Simulation summary

- LiScTe2 (space group P-3m1, No. 164): PBEsol bulk elastic modulus 39 GPa
- Ti2NbCu (space group Fm-3m, No. 225): OFR2 volume per atom 15.3 Å³ per atom
- ReRu3Si4 (space group Im-3m, No. 229): r2SCAN volume per atom 12.5 Å³ per atom
- BaLa4Au5 (space group P4/mmm): r2SCAN Ba 5d PDOS at E_F (states/eV/Ba atom) 0.83, La 5d PDOS at E_F (states/eV/La atom) 0.93, La 4f PDOS at E_F (states/eV/La atom) 0.14, Au 5d PDOS at E_F (states/eV/Au atom) 0.089
- C30H44N2O4 (space group P-1, No. 2): r2SCAN+rVV10 energy above hull (E_hull) 132 meV atom⁻¹, E_coh per atom 4.62 eV per atom, crystal density 1.28 g cm⁻³
- UNi2Si2 (space group I4/mmm): r2SCAN stiffness matrix element C11 242 GPa, stiffness matrix element C12 80.3 GPa, stiffness matrix element C13 106 GPa, stiffness matrix element C33 258 GPa, stiffness matrix element C44 80.4 GPa, stiffness matrix element C66 71.1 GPa
- La2MnPt4Sb3 (space group P-4m2, No. 115): r2SCAN principal EFG component V_zz at the La site -2.75 ×10²¹ V/m², La quadrupolar coupling magnitude 13.7 MHz, highest NQR transition frequency for La 2.94 MHz, principal EFG component V_zz at the Mn site 1.43 ×10²¹ V/m², EFG asymmetry parameter η at the Mn site 0.00
- Sc2Ga3Al3 (space group Pmmm): r2SCAN stiffness matrix element C44 66.9 GPa, stiffness matrix element C55 62.0 GPa, stiffness matrix element C66 63.1 GPa
- AgZnAlSe3 (space group Cm): MACE-MPA-0 (machine-learned potential) (remark: without LO-TO splitting) highest optical phonon frequency at Γ 365 cm^-1
- Y4PtTeS2 (space group P2/m): r2SCAN Y 4d PDOS at E_F (states/eV/Y atom) 0.93, Pt 5d PDOS at E_F (states/eV/Pt atom) 0.14, Te 5s PDOS at E_F (states/eV/Te atom) 0.007, Te 5p PDOS at E_F (states/eV/Te atom) 0.11, S 3p PDOS at E_F (states/eV/S atom) 0.084
- Tl3SeF (space group P21/m, No. 11), (100) face, 15.2 Å thick film: LDA (remark: doubtful: it includes the strain energy of another functional's geometry) γ_surf 0.26 J m⁻²
- cubic sodium tungsten bronze (NaWO3): r2SCAN+U intensity reflection coefficient at 450 nm 6 %, intensity reflection coefficient at 550 nm 69 %, intensity reflection coefficient at 633 nm 75 %, intensity reflection coefficient at 650 nm 76 %
- HoCoO3 (space group Pnma): r2SCAN formation enthalpy -2.66 eV per atom
- FePd12Cu3 (space group P4/mmm, No. 123): r2SCAN+SOC magnetocrystalline anisotropy coefficient -0.30 MJ/m³, MCA energy -0.43 meV per magnetic atom, spin magnetisation 0.26 T
- Y3CuS2 (space group Immm, No. 71): r2SCAN intensity reflection coefficient at 450 nm 33 %, intensity reflection coefficient at 550 nm 40 %, intensity reflection coefficient at 633 nm 42 %, intensity reflection coefficient at 650 nm 42 %
- I4/mmm TaNi2(110) on R-3c Ga2O3(0001): r2SCAN+rVV10 (remark: this method failed a lab check: work of separation) work of separation (WoS) 2.18 J m⁻²
- NH4N5 (space group Pcca, No. 54): r2SCAN+rVV10 shifted to the HSE06 gap absorption threshold for vertical transitions at α = 1 μm⁻¹ 7.51 eV, calculated E_onset − E_g 0.34 eV, absorption threshold for vertical transitions at α = 10 μm⁻¹ 7.78 eV, direct absorption coefficient at 589 nm 0.00 per μm, ideal PCE at 0.5 μm absorber thickness (direct transitions only) 0.0 %
- K3MnO3 (space group P21/c, No. 14): r2SCAN+U Bader volume averaged over K sites 20.1 Å³, Bader volume averaged over Mn sites 12.6 Å³, Bader volume averaged over O sites 17.9 Å³
- ScPd2Ga (space group P63/mmc, No. 194): r2SCAN unscreened intraband plasma energy 5.09 eV, lowest of the three principal unscreened plasma energies 3.98 eV, energy of the lowest-lying plasmon 12.40 eV, −ε_1/ε_2 at 633 nm 0.13, solar-weighted absorptance of an optically thick sample 41 %, VLT (10 nm film) 43 %
- Fe5Al3 (space group Cmmm, No. 65): r2SCAN spontaneous magnetization 1.39 T, spin polarization ratio at the Fermi level -48 %
- AgCuCl6 (space group P312, No. 149): HSE06 density of states N(E) averaged over approximately E_F ± 0.2 eV 0.476 states/eV per atom
- Zn2CdHg2Se2Te3 (space group P1, No. 1), 54% unlike-species pairs, P1 ordering: HSE06 (remark: doubtful: it includes the strain energy of another functional's geometry) relative energy taking the Cm atomic ordering with 54% unlike-species pairs as zero -0.092 meV atom⁻¹
- ZrGeF6 (space group Cmme, No. 67): r2SCAN+rVV10 density-of-states mass m_d* for holes 3.3 mₑ, N_v at room temperature 1.5e+20 cm^-3, valence-band separation E_v1 − E_v2 0.28 eV
- Ca2Ni3RuP4 (space group P-4m2, No. 115): r2SCAN (remark: metallic, and in good metals electrons carry most of the heat) B/G 2.19, speed of sound (longitudinal) 6.16 km/s, shear-wave speed c_s 3.28 km/s, average sound velocity 3.66 km/s, Debye characteristic temperature 446 K, minimum lattice contribution to the thermal conductivity 1.2 W m⁻¹ K⁻¹
- CaCu4Au8 (space group I4/mmm, No. 139): r2SCAN unscreened plasma frequency 5.43 eV, root-mean-square Fermi velocity 8.37 ×10⁵ m/s, product of electrical resistivity ρ and carrier mean free path λ 15.0 ×10⁻¹⁶ Ω m², min. plasma freq. 4.80 eV, maximum plasma frequency 5.72 eV, ρ_0λ along the best axis 13.9 ×10⁻¹⁶ Ω m²
- Ni2B (space group P63/mmc, No. 194): PBEsol lowest optical phonon frequency at Γ (imaginary shown as negative) 83.82 cm^-1
- LaAgSi (space group I41md, No. 109): PBEsol lowest optical phonon frequency at Γ (imaginary shown as negative) 76.51 cm^-1
- Tm2S3 (space group R-3c): r2SCAN F_vib including zero-point energy at 50 K 33 meV atom⁻¹, F_vib including zero-point energy at 100 K 29 meV atom⁻¹, F_vib including zero-point energy at 200 K 10 meV atom⁻¹, F_vib including zero-point energy at 298 K -19 meV atom⁻¹, F_vib including zero-point energy at 600 K -151 meV atom⁻¹, F_vib including zero-point energy at 1000 K -385 meV atom⁻¹
- Ir3Zn (space group C2/m, No. 12): r2SCAN average Bader charge of Ir -0.21 e, average Bader charge of Zn 0.64 e
- Ra2PtPuO6 (space group Fm-3m): r2SCAN energy above hull (E_hull) 0.0 meV atom⁻¹, E_coh per atom 5.38 eV per atom, crystal density 10.68 g cm⁻³, spin-orbit-corrected formation energy per atom -2.517 eV per atom
- KV4O10 (space group Cmcm, No. 63), (021) face, top layer O, then V: r2SCAN WF 7.07 eV
- Mg5Pd4Cu (space group P4/mmm, No. 123): r2SCAN volume per atom 15.6 Å³ per atom